CsSrPSeS3 in Pnma
functional: r²SCAN+rVV10
conventional cell volume: 769.2 Å³
number of formula units Z: 4

Ca2HgGa in P21/m
functional: r²SCAN
conventional cell volume: 214.2 Å³
number of atoms in the cell: 8
volume per atom: 26.77 Å³

Ag4Al in Immm
functional: PET-OMAD-S (machine-learned potential)
conventional cell volume: 163.3 Å³
number of formula units Z: 2

rutile zinc fluoride
functional: PBE
conventional cell volume (6 atoms): 73.19 Å³

ZrTiNb2Si2 in P4mm
functional: PBEsol
conventional cell volume: 101.8 Å³
number of atoms in the cell: 6
volume per atom: 16.97 Å³

HfTa2Ge2Si4 in C222
functional: r²SCAN
conventional cell volume (18 atoms): 277.2 Å³
volume per atom: 15.40 Å³

ScAg3Zn2 in P63/mmc
functional: PBEsol
conventional cell volume: 201.5 Å³
number of formula units Z: 2
volume per atom: 16.79 Å³

Si3C in P-3m1
functional: LDA
conventional cell volume: 114.2 Å³
number of formula units Z: 2

SeOCl2 in Pca21
functional: LDA
conventional cell volume (Z = 4): 307.5 Å³
volume per atom: 19.22 Å³

Mo2PtNi in P4/mmm
functional: r²SCAN+rVV10
conventional cell volume: 55.86 Å³
number of formula units Z: 1
volume per atom: 13.96 Å³

Eu in Im-3m
functional: HSEsol
conventional cell volume: 93.64 Å³
number of atoms in the cell: 2
volume per atom: 46.82 Å³

Ag5Cl3I2 in Immm
functional: PET-OMAD-S (machine-learned potential)
conventional cell volume: 457.9 Å³
number of formula units Z: 2